crystal & space group & functional & result \\
\hline
tetragonal Nb₅Se₄(100) on orthorhombic Al₂TiO₅(010), coincidence cell 3 & - & r²SCAN+rVV10 & closest atomic contact across the interface 2.24 Å; interface dipole potential step ΔV -0.647 eV \\
Sr-Co-In compound SrCo₂In₂ & I4/mmm, no. 139 & DFT-HSE06 & minimum optical phonon frequency ω_min at the Γ point (imaginary modes negative) 44.98 1/cm \\
Cu3Au-type HfIr₃(111) on hexagonal Ti₂AlC(0001) & - & r²SCAN+rVV10 & work of separation per unit area 5.71 J/m2; closest atomic contact across the interface 2.57 Å; work function of HfIr₃ minus that of Ti₂AlC 0.18 eV \\
Sr4Bi2O & I4/mmm & r²SCAN+rVV10 & Pugh's ductility index (B/G) 1.47; compressional wave velocity 3.72 km s⁻¹; sound velocity v_T (shear mode) 2.22 km s⁻¹; average sound velocity 2.46 km s⁻¹; Debye temperature θ_D 233 K; amorphous limit of the lattice thermal conductivity 0.46 W/m-K \\